Task: estimate the r²SCAN result for tetragonal ordered Hf0.5Zr0.5Ag2 (P4/mmm).
Answer: colour CIELAB (L*) 79, colour CIELAB (a*) -1, colour CIELAB (b*) 4 and colour CIELAB (C*) 4

Q: What does r²SCAN give for orthorhombic Ti2TaMo (Immm)?
A: The colour CIELAB (L*) is 78, the colour CIELAB (a*) is 2, the colour CIELAB (b*) is 3 and the colour CIELAB (C*) is 4.

Q: What does r²SCAN give for orthorhombic Ti2Rh5Pt (Pbam)?
A: The colour CIELAB (L*) is 84, the colour CIELAB (a*) is 4, the colour CIELAB (b*) is -5 and the colour CIELAB (C*) is 6.

Task: estimate the r²SCAN result for tetragonal Np2Co2In (P4/mbm).
Answer: colour CIELAB (L*) 79, colour CIELAB (a*) 2, colour CIELAB (b*) 2 and colour CIELAB (C*) 3